AlB2-type NbB2 in P6/mmm, +2% uniaxial strain along [11-20] by PET-MAD-S 1.6 (machine-learned potential) => energy relative to the unstrained structure 4.029 meV/atom, uniaxial stress (tension positive) 6.912 GPa